DFT results

1. Zn₃O(SO₄)₂ in P2₁/m, no. 11, C replacing O (CO), Wyckoff 2e, x = 0.63, y = 0.25, z = 0.26: HSE06 trap level Et − Ev (1−/2−) 4.29 eV, trap depth Ec − Et (1−/2−) 1.33 eV
2. CaF2 in Fm-3m, Y on Ca's site next to a vacancy of Ca: PBE0 (remark: the host may rearrange around Y_Ca–v_Ca(-3); at or just beyond a band edge in HSE06) trap level Et − Ev (1−/3−) 9.94 eV, trap depth Ec − Et (1−/3−) 0.27 eV
3. high-temperature Y(BH₄)₃, Ca replacing Y (CaY): r2SCAN with HSE06 band edges trap level Et − Ev (1+/1−) 2.78 eV, trap depth Ec − Et (1+/1−) 3.11 eV
4. V₂O₃(SeO₄)₂ in C2/c, no. 15, native O interstitial (Oᵢ): r2SCAN with HSE06 band edges (remark: further charges may be stable) trap level Et − Ev (2+/1+) 1.82 eV, trap depth Ec − Et (2+/1+) 1.92 eV, trap level Et − Ev (1+/0) 1.86 eV, trap depth Ec − Et (1+/0) 1.87 eV
5. grossite CaAl₄O₇, Al-on-Ca antisite defect (AlCa): DD-RSH-CAM (remark: further charges may be stable) trap level Et − Ev (1+/1−) 6.63 eV, trap depth Ec − Et (1+/1−) 1.65 eV
6. amorphous Al₄₂.₈₆O₄₂.₈₆N₁₄.₂₉, F replacing O (FO), arithmetic mean over sites: HSE06 (remark: this method failed its lab check in oxides; a learned potential made the glass) trap level Et − Ev (0/1−) 3.41 eV, trap depth Ec − Et (0/1−) 1.16 eV
7. zircon (ZrSiO₄), Al replacing Si (AlSi): HSE06 (remark: further charges may be stable) trap level Et − Ev (0/1−) 0.63 eV, trap depth Ec − Et (0/1−) 5.82 eV
8. Sr4BiI5 in C2/m, interstitial Sr: HSE06 (remark: further charges may be stable) trap level Et − Ev (2+/1+) 1.38 eV, trap depth Ec − Et (2+/1+) 0.60 eV
9. amorphous O₆₀La₄₀, H in an interstitial position (Hᵢ), arithmetic mean over sites: HSE06 (remark: this method failed its lab check; a learned potential made the glass) trap level Et − Ev (1+/0) 4.20 eV, trap depth Ec − Et (1+/0) 0.56 eV, trap level Et − Ev (0/1−) 2.32 eV, trap depth Ec − Et (0/1−) 2.44 eV, trap level Et − Ev (1+/1−) 3.26 eV, trap depth Ec − Et (1+/1−) 1.50 eV
10. Ge₂SiS₄ in P2₁/c, no. 14, S-on-Ge antisite defect (SGe), Wyckoff 4e, x = 0.03, y = 0.17, z = 0.28: HSE06 trap level Et − Ev (2+/0) 0.47 eV, trap depth Ec − Et (2+/0) 2.58 eV, trap level Et − Ev (0/2−) 1.54 eV, trap depth Ec − Et (0/2−) 1.50 eV
11. GaAlO₃ in R32, no. 155, Mg replacing Al (MgAl): r2SCAN with HSE06 band edges trap level Et − Ev (0/1−) 1.19 eV, trap depth Ec − Et (0/1−) 4.84 eV
12. InGaN₂ in Pmc2₁, no. 26, missing In atom (VIn): r2SCAN with HSE06 band edges trap level Et − Ev (0/1−) 1.17 eV, trap depth Ec − Et (0/1−) 0.42 eV, trap level Et − Ev (1−/2−) 1.56 eV, trap depth Ec − Et (1−/2−) 0.02 eV
13. Li₃AlN₂ in Ia3̄, no. 206, Mg replacing Li (MgLi): HSE06 (remark: further charges may be stable) trap level Et − Ev (1+/0) 4.08 eV, trap depth Ec − Et (1+/0) 0.07 eV
14. amorphous O₅₇.₁₄Al₂₈.₅₇Mg₁₄.₂₉, Os replacing Mg (OsMg), arithmetic mean over sites: HSE06 (remark: this method failed its lab check; a learned potential made the glass) trap level Et − Ev (0/1−) 4.37 eV, trap depth Ec − Et (0/1−) 0.81 eV
15. β-Ga2O3 in C2/m, C on O's site next to Sn on Ga's site: PBE0 trap level Et − Ev (1+/1−) 3.56 eV
16. alpha-quartz SiO₂ in P3₂21, no. 154, C–S complex (CSi–SO): HSE06 (remark: C_Si–S_O(-2) can rearrange into a lower defect; some electrons of C_Si–S_O(-2) may be the host's own; C_Si–S_O can rearrange into a lower defect; the host may rearrange around C_Si–S_O(-2)) trap level Et − Ev (1−/2−) 7.28 eV, trap depth Ec − Et (1−/2−) 0.50 eV
17. Sc2W3O12 in Pbcn, F on O's site, site 8d at 0.17 0.36 0.2: r2SCAN with HSE06 band edges trap level Et − Ev (1+/0) 4.24 eV, trap depth Ec − Et (1+/0) 1.51 eV, trap level Et − Ev (0/1−) 5.31 eV
18. HfSiO4 in I41/amd, La on Hf's site next to Y on Hf's site: HSE06 trap level Et − Ev (0/1−) 0.50 eV, trap depth Ec − Et (0/1−) 6.74 eV, trap level Et − Ev (1−/2−) 0.86 eV, trap depth Ec − Et (1−/2−) 6.38 eV
19. tetragonal SrSnO3 in I4/mcm, La on Sr's site: r2SCAN with HSE06 band edges trap level Et − Ev (1+/0) 3.46 eV, trap depth Ec − Et (1+/0) 0.01 eV
20. CaSn(BO3)2 in R-3, Ca on Sn's site: HSE06 (remark: further charges may be stable) trap level Et − Ev (1−/2−) 1.68 eV, trap depth Ec − Et (1−/2−) 4.20 eV
21. YAlTeO₆ in P3̄1c, no. 163, Sb replacing Te (SbTe): HSE06 (remark: further charges may be stable) trap level Et − Ev (0/1−) 1.00 eV, trap depth Ec − Et (0/1−) 4.63 eV
22. Ag₂HgGeTeS₃ in Cm, no. 8, missing S atom (VS), crystallographic site 4b, atomic coordinates (0.35, 0.28, 0.23): r2SCAN+rVV10 with HSE06 band edges (remark: further charges may be stable) trap level Et − Ev (2+/0) 0.17 eV, trap depth Ec − Et (2+/0) 0.63 eV
23. MgNb₂O₆ in Pbcn, no. 60, native O interstitial (Oᵢ): HSE06 trap level Et − Ev (1+/0) 1.51 eV, trap depth Ec − Et (1+/0) 3.80 eV, trap level Et − Ev (0/2−) 3.15 eV, trap depth Ec − Et (0/2−) 2.16 eV
24. GaAl₂P₃ in Cc, no. 9, native Al interstitial (Alᵢ): r2SCAN with HSE06 band edges (remark: further charges may be stable) trap level Et − Ev (1+/0) 2.24 eV, trap depth Ec − Et (1+/0) 0.05 eV